DFT results

- Cu3BeI5 (P1, #1): r2SCAN+rVV10 unit cell volume 504.4 Å³, number of atoms in the cell 18, volume per atom 28.02 Å³
- ordered Mg0.5Zn0.5Se (P63mc, #186): GGA-PBE unit cell volume 202.0 Å³, number of atoms in the cell 8
- Cs5GdTeSe3 (Pmn21, #31): GGA-PBE unit cell volume 1077 Å³, number of atoms in the cell 20
- Zr2FeAl3 (R-3m): HSE (remark: doubtful) unit cell volume (hexagonal axes) 311.0 Å³, number of atoms in the cell 18
- BaMnS3 (P63/mmc): r²SCAN unit cell volume 223.4 Å³, number of atoms in the cell 10, volume per atom 22.34 Å³
- InTe (C2/m): GGA-PBEsol unit cell volume 243.7 Å³, number of atoms in the cell 8
- BiBPAs (R3m, #160): r²SCAN unit cell volume (hexagonal axes, 12 atoms) 267.6 Å³
- NaI (Fm-3m): PET-OMAD-S (machine-learned potential) unit cell volume (Z = 4) 263.2 Å³
- Y3GaO (Pm-3m): BEEF-vdW unit cell volume (5 atoms) 104.9 Å³
- Mn4Co4Ni (P-3m1, #164): r²SCAN unit cell volume 110.9 Å³, number of atoms in the cell 9
- ZnHg3W2O8 (P1, #1): MACE-MPA-0+D3(BJ) (machine-learned potential) unit cell volume 225.6 Å³, number of formula units Z 1
- NaPS3 (Cc, #9): r²SCAN unit cell volume (Z = 4) 490.6 Å³
- AcRhSi (P213, #198): r²SCAN unit cell volume (Z = 4) 277.7 Å³
- Ir2TiCuAl2 (P4mm, #99): PET-OMat-S (machine-learned potential) unit cell volume (Z = 2) 172.6 Å³
- wurtzite MgTe (P63mc, #186): B1WC unit cell volume 132.2 Å³, number of atoms in the cell 4
- CoCdB2 (Amm2, #38): LDA unit cell volume 84.39 Å³, number of formula units Z 2, volume per atom 10.55 Å³
- V3Fe (P4/mmm, #123): GGA-PBEsol unit cell volume 47.86 Å³, number of atoms in the cell 4
- CaPt4In2Sn (R-3m, #166): r²SCAN (remark: doubtful: it relaxed to a cell whose proportions differ from the given one's by over 8%) unit cell volume (hexagonal axes) 467.2 Å³, number of formula units Z 3
- CaCu2SiTe4 (I-42m, #121): LDA unit cell volume (16 atoms) 453.7 Å³
- Cu2WS7 (P21, #4): r2SCAN+D4 unit cell volume 468.8 Å³, number of atoms in the cell 20, volume per atom 23.44 Å³
- MgSeO4 (Cmcm, #63): SevenNet-0 (machine-learned potential) unit cell volume 306.7 Å³, number of atoms in the cell 24
- MgCo2Be8Si (P3m1, #156): r²SCAN unit cell volume (12 atoms) 105.5 Å³
- HfFe4P2 (P42/mnm): r²SCAN unit cell volume 177.1 Å³, number of atoms in the cell 14
- B4N3Sb (Amm2, #38): GFN1-xTB (tight binding) unit cell volume (Z = 2) 168.0 Å³
- In3NPSb (Cm): HSEsol unit cell volume 287.5 Å³, number of formula units Z 2, volume per atom 23.96 Å³
- ordered Cd0.5Zn0.5O (P3m1, #156): SevenNet-0 (machine-learned potential) unit cell volume (4 atoms) 58.44 Å³
- Na3TaNb2O9 (Amm2, #38): GGA-PBEsol unit cell volume 370.2 Å³, number of atoms in the cell 30
- CuNbO3Cl (P-1, #2): r²SCAN unit cell volume 172.4 Å³, number of atoms in the cell 12, volume per atom 14.37 Å³
- β-cristobalite SiO2 (I-42d, #122): revTPSS unit cell volume (12 atoms) 187.6 Å³
- rutile GeO2 (P42/mnm, #136): PBE+D3(BJ) unit cell volume (Z = 2) 58.42 Å³, volume per atom 9.736 Å³
- HfTiSi4 (F222): r²SCAN unit cell volume 361.0 Å³, number of formula units Z 4
- LuAg2GaS4 (I-4): HSE unit cell volume (Z = 2) 384.0 Å³